Simulation summary

## TaNbMo2C2 in P3m1, P3m1 order with 30% unlike pairs
r²SCAN results
remark: doubtful: it includes the strain energy of another functional's geometry
total energy with respect to the P3m1 configuration with 40% unlike-atom pairs: 3.649 meV/atom